Computed values

According to r2SCAN, La4CoGa12 in Im-3m has a N(EF) of 0.41 per eV per atom.